Computed values

LiMoO<sub>3</sub> in Cc | r²SCAN+U | unit cell volume 204.4 Å³ | number of formula units Z 4
La<sub>2</sub>GeS in R-3m | r²SCAN | cell volume (hexagonal axes, Z = 3) 343.3 Å³
beta-lithium orthophosphate in Pmn2<sub>1</sub> | GGA-PBEsol | unit cell volume 153.7 Å³ | number of atoms in the cell 16
RbCuMnN<sub>2</sub> in P-4m2 | vdW-DF-cx | cell volume 79.84 Å³ | number of formula units Z 1